Compound; Symmetry; Method; Remark; Result
Ti3ZrGe2; I4mm, tetragonal; r2SCAN meta-GGA; -; "cell volume 208.7 Å³; number of formula units Z 2; volume per atom 17.39 Å³"
BaLaF5; P4/mmm; r2SCAN meta-GGA; -; unit cell volume (7 atoms) 108.9 Å³
CoRu4; R-3m, rhombohedral; PET-OMat-S (machine-learned potential); -; unit cell volume (hexagonal axes, 15 atoms) 199.7 Å³
CuCr2S4; C2/m; SevenNet-0 (machine-learned potential); not the ground state; conventional cell volume (Z = 2) 213.1 Å³
CaLiAs; P63/mmc, hexagonal; r²SCAN+rVV10; -; unit-cell volume (Z = 2) 122.6 Å³
Sn4PSe3; I4/mmm, tetragonal; r²SCAN+rVV10; -; "conventional cell volume 404.2 Å³; number of atoms in the cell 16"
R8 Si; R-3; spline MEAM (force field); doubtful: this method may have relaxed the cell to another structure than the given one; "unit-cell volume (hexagonal axes) 408.7 Å³; number of atoms in the cell 24; volume per atom 17.03 Å³"
tetragonal bismuth ferrite; -; MACE-MPA-0 (machine-learned potential); not the ground state; "cell volume V 71.28 Å³; number of atoms in the cell 5"
SnTiCa2O6; Pmm2, orthorhombic; MACE-MPA-0 (machine-learned potential); -; "unit cell volume 130.8 Å³; number of atoms in the cell 10"
Eu2H2O; P-3m1; r2SCAN meta-GGA; -; "cell volume (Z = 1) 73.60 Å³; volume per atom 14.72 Å³"
ZnMgSi2O6; C2/c, monoclinic; r2SCAN meta-GGA; -; "unit cell volume 434.3 Å³; number of atoms in the cell 40"
Mo (molybdenum); -; DFT (PBE); -; cell volume (2 atoms) 31.53 Å³